Ba2LuWO6 [P4/mmm]; DFT (PBEsol); elastic constant C33 305.0 GPa; elastic constant C44 68.08 GPa; Poisson's ratio (Hill average) 0.260; longitudinal speed of sound in a polycrystal 5.617 km/s; transverse speed of sound in a polycrystal 3.200 km/s; elastic Debye temperature 435.9 K
Zr₄TiCu [#123]; DFT (PBEsol); elastic constant C33 130.7 GPa; elastic constant C44 52.90 GPa; Drude plasma energy (mean over directions) 3.751 eV; Drude plasma energy (in the basal plane) 3.993 eV; Drude plasma energy (along c) 3.211 eV; resistivity times mean free path, ρλ (mean over directions) 10.85 10⁻¹⁶ Ω m²
Cs2CuCl4 [Pnma]; BEEF-vdW; elastic constant C33 19.4 GPa; elastic constant C44 1.3 GPa; elastic constant C66 4.3 GPa
scheelite-type lithium gadolinium fluoride; DFT (PBE); elastic constant C33 140 GPa; elastic constant C44 34.5 GPa; elastic constant C66 24.6 GPa